Task: estimate the r2SCAN result for MnCuAl (I4mm).
Answer: cell volume V 81.24 Å³ and number of atoms in the cell 6

Q: What does rev-vdW-DF2 give for Tl2SnO2 (R-3m)?
A: The cell volume V (hexagonal axes, 15 atoms) is 309.9 Å³.

Task: estimate the r2SCAN result for CsC10 (Im-3).
Answer: cell volume V (Z = 12) 1668 Å³ and volume per atom 12.64 Å³

Q: What does PBEsol give for Ga2Ag2Mg2SeS5 (P1)?
A: The cell volume V is 265.1 Å³, the number of atoms in the cell is 12 and the volume per atom is 22.09 Å³.

Task: estimate the PBEsol result for VNa3B6O13 (P212121).
Answer: cell volume V (92 atoms) 987.2 Å³

Task: estimate the r2SCAN+rVV10 result for TiCu2Cs2Te4 (C222).
Answer: cell volume V (Z = 2) 574.6 Å³ and volume per atom 31.92 Å³

Q: What does PET-OMat-S (machine-learned potential) give for BaAlAuGa2 (Imm2)?
A: The cell volume V is 233.2 Å³ and the number of atoms in the cell is 10.

Task: estimate the r2SCAN result for Mg2ZnP2 (P3m1).
Answer: cell volume V 91.15 Å³ and number of formula units Z 1

Task: estimate the r2SCAN result for Heusler Co2FeGe (Fm-3m).
Answer: cell volume V 185.5 Å³, number of atoms in the cell 16 and volume per atom 11.59 Å³

Q: What does r2SCAN give for Fe5Ge2Te2 (P-3m1)?
A: The cell volume V is 159.0 Å³ and the number of formula units Z is 1.

Q: What does PET-OMat-S (machine-learned potential) give for AlNi2Ru (Fm-3m)?
A: The cell volume V (16 atoms) is 198.1 Å³ and the volume per atom is 12.38 Å³.

Task: estimate the HSE06 result for In8AlGaP6Sb4 (C2).
Answer: cell volume V 1120 Å³ and number of formula units Z 2